Within GGA-PBE, Al₄SiTe₄ [I4̄, tetragonal] is found to have a cell volume (18 atoms) of 541.6 Å³. LuSc₄N₅ [I4/m, tetragonal] was studied in PET-OMat-S (machine-learned potential), where its cell volume equals 238.5 Å³ and its number of atoms in the cell equals 20. Within GGA-PBE, ZrTiN₂ [R3̄m, rhombohedral] is found to have a cell volume (hexagonal axes) of 130.7 Å³ and a number of formula units Z of 3. Within GGA-PBE, CoCu [P6̄m2, hexagonal] is found to have a cell volume (2 atoms) of 22.96 Å³. Within PET-OMat-S (machine-learned potential), MgCd2S2Se [P3m1] is found to have a cell volume (Z = 1) of 158.2 Å³. SnAu₂InBi [P3m1, trigonal] was studied in GGA-PBEsol, where its cell volume (10 atoms) equals 273.9 Å³ and its volume per atom equals 27.39 Å³. Within HSE, MoIr5Si4 [P4/mmm] is found to have a cell volume (Z = 1) of 132.6 Å³. Within PET-OMat-S (machine-learned potential), TaVO₄ [Cmmm, orthorhombic] is found to have a cell volume of 138.5 Å³ and a number of atoms in the cell of 12. Cs₄ZrSe₄ [I4̄2m, tetragonal] was studied in GGA-PBE, where its cell volume equals 1122 Å³ and its number of atoms in the cell equals 18. Within r²SCAN, B2 YRh [Pm3̄m, cubic] is found to have a cell volume of 39.92 Å³ and a number of atoms in the cell of 2. BaSrGeSe₄ [Pm, monoclinic] was studied in LDA, where its cell volume (14 atoms) equals 390.4 Å³. Within LDA, Pd₂CuAl [P4/mmm, tetragonal] is found to have a cell volume of 52.19 Å³, a number of formula units Z of 1 and a volume per atom of 13.05 Å³.